crystal & symmetry & method & result \\
\hline
BaLi2AgZn & I4mm & DFT-PBEsol & conventional cell volume (Z = 2) 239.4 Å³ \\
AgCu₅Pd₄ & P4/mmm & DFT-r2SCAN & conventional cell volume 134.4 Å³; number of atoms in the cell 10 \\
YGa & Cmcm & HSE06+D3 & conventional cell volume 183.4 Å³; number of atoms in the cell 8; volume per atom 22.93 Å³ \\
Bi2SeTe2 & C2/m & rev-vdW-DF2 & conventional cell volume 328.7 Å³; number of atoms in the cell 10 \\
Zn3MnS4 & P3m1 & DFT-r2SCAN & conventional cell volume (Z = 1) 160.3 Å³ \\
Ir₅W₄Ta & P4/mmm & DFT-r2SCAN & conventional cell volume (10 atoms) 150.6 Å³ \\
ordered CaAl₁.₅Ga₂.₅ & Pm & optPBE-vdW & conventional cell volume (10 atoms) 207.9 Å³; volume per atom 20.79 Å³ \\
cesium hexabromobismuthate(III) (Cs₃BiBr₆) & P4₂/m & DFT-r2SCAN & conventional cell volume 807.0 Å³; number of atoms in the cell 20 \\
Pd₂Pt₂Ba₂Sb₃ & I4̄m2 & DFT-PBEsol & conventional cell volume (18 atoms) 446.5 Å³ \\
tantalum arsenide (TaAs) & I4₁md & DFT-PBE & conventional cell volume (Z = 4) 141.1 Å³; volume per atom 17.63 Å³ \\
PbO & P21/m & r2SCAN+rVV10 & conventional cell volume 232.7 Å³; number of formula units Z 6 \\
Al₃ScY₂N₆ & C2/m & r2SCAN+rVV10 & conventional cell volume (24 atoms) 260.7 Å³ \\
RhLaAsF & P4/nmm & DFT-r2SCAN & conventional cell volume (Z = 2) 142.2 Å³ \\
CrUBr6 & C2/m & r2SCAN+U+rVV10 & conventional cell volume 504.6 Å³; number of formula units Z 2; volume per atom 31.54 Å³ \\
Al₈NiZr₂ & P4/mmm & HSEsol & conventional cell volume (Z = 1) 177.6 Å³ \\
Al₄Ga₂P₃As₃ & P3m1 & DFT-r2SCAN & conventional cell volume (Z = 1) 259.5 Å³; volume per atom 21.63 Å³ \\